Simulation summary

Q: What does PBEsol give for substitutional Pb on the In site in CaLa2InO [No. 10] (1-in-6 replacement)?
A: The lattice constant a is 4.850 Å, the lattice constant b is 5.010 Å, the lattice constant c is 5.010 Å, the mean distance from the doped site to its 12 nearest neighbours is 3.513 Å and the change in volume per atom is -0.035 %.

Q: What does HSE06 give for RbLiIrCl6 [P312]?
A: The theoretical least direct gap is 1.27 eV.